Formula, Symmetry, Method, Mean distance from the Hf site to its 6 nearest neighbours [Å]
monoclinic Hf3SSe3Te2, "Cm, monoclinic", rev-vdW-DF2, 2.723